Computed values

Sc₃Cu₄Si₄ (Immm, no. 71) was studied in r²SCAN, where its electron–phonon coupling constant λ equals 0.14, its Σλ_ν/λ for the three lowest phonon branches (ν = 1–3) equals 16 %, its superconducting transition temperature equals 0.00 K, its superconducting Tc from anisotropic theory equals 0.00 K, its renormalized Sommerfeld coefficient γ0(1 + λep) equals 5.8 mJ/(K² mol of formula units) and its DOS at EF summed over both spin channels equals 0.20 per eV per atom.
Within HSE06, TiVB6 (Cm) (remark: without LO-TO splitting) is found to have a top zone-centre optical mode of 877 cm⁻¹.
A neutral Zr vacancy (site 2 of 5) in Mg₃HfZr₁₂ (P4/mmm, no. 123) (32-atom supercell) was studied in OFR2, where its electronic density of states near the Fermi level (within about 0.4 eV) equals 1.144 states/eV per atom.
Within r²SCAN, ScCrN₂ (R3̄m, no. 166) is found to have an energy above the convex hull of 0.0 meV per atom, a cohesive energy Ec of 5.82 eV atom⁻¹ and a ρ_calc of 5.21 g/cm³.
C₅H₆AgNO₃ (P2₁/c, no. 14) was studied in r2SCAN+rVV10 shifted to the HSE06 gap, where its energy at which direct absorption first reaches 1 per micrometre equals 4.96 eV, its theoretical onset energy in excess of the band gap Eg equals 0.10 eV, its energy at which direct absorption first reaches 10 per micrometre equals 5.66 eV, its absorption coefficient at 589 nm from direct transitions equals 0.00 per μm and its ideal solar cell efficiency for a 0.5 μm thick absorber with direct absorption only equals 0.0 %.
CsIn₃Cl₈ (P3̄m1, no. 164) was studied in r2SCAN+rVV10, where its Cs 5p orbital occupancy per atom equals 6.0, its occupied Cs 5p band center relative to the valence band maximum equals -6.65 eV, its In 5s orbital occupancy per atom equals 1.2, its occupied In 5s band center relative to the valence band maximum equals -3.59 eV, its In 5p orbital occupancy per atom equals 1.1 and its Cl 3p orbital occupancy per atom equals 5.5.
Within HSE06, Ba₂BiMnO₆ (Fm3̄m, no. 225) is found to have a largest sphere-integrated Mn moment magnitude of 3.16 Bohr magnetons.
Within PBEsol, ordered Mg₀.₅Cd₀.₅Sc (P4/mmm, no. 123) is found to have a (ρλ)_avg over directions of 14.06 10⁻¹⁶ Ω m², a ρλ figure of merit for basal-plane transport of 17.95 10⁻¹⁶ Ω m², a ρλ product along [001] of 9.808 10⁻¹⁶ Ω m², a ν (Hill average) of 0.273, a speed of sound (longitudinal, polycrystalline) of 4.965 km/s and a vt (polycrystal) of 2.774 km/s.
Within a dielectric-dependent hybrid+SOC, Ba0.5Sr0.5TiO3/Ba0.5Ca0.5TiO3 on Ba0.5Ca0.5TiO3(001) (remark: this method failed a lab check: barrier for electrons) is found to have a conduction-band edge of Ba₀.₅Ca₀.₅TiO₃ above that of Ba₀.₅Sr₀.₅TiO₃ of 0.0194 eV.
Within r²SCAN, YPt2Cu3 (Imm2) is found to have an absorption cross section per particle volume (C_abs/V) for a small sphere immersed in water, 400 to 700 nm of 16 μm²/μm³ and an absorption cross section per particle volume (C_abs/V) for a small sphere immersed in water, 700 to 1350 nm of 3.9 μm²/μm³.
Sr₃ZnPdO₆ (R3̄c, no. 167) (300 K) was studied in r²SCAN, where its frequency at which the normalised accumulated lattice thermal conductivity reaches 50% equals 58 cm⁻¹ and its frequency at which the normalised accumulated lattice thermal conductivity reaches 90% equals 218 cm⁻¹.
KP₄N₇ (Pnma, no. 62) (300 K) was studied in r²SCAN, where its frequency at which the normalised accumulated lattice thermal conductivity reaches 50% equals 90 cm⁻¹ and its frequency at which the normalised accumulated lattice thermal conductivity reaches 90% equals 359 cm⁻¹.